Simulation summary

crystal; space group; case; functional; phonon frequency below which 50% of the heat is carried [cm^-1]; phonon frequency below which 90% of the heat is carried [cm^-1]
CaMg3Si4O12; C2; at 300 K; DFT-r2SCAN; 90; 283
chalcopyrite As2CdGe; -; 600 K; r2SCAN+rVV10; 28; 99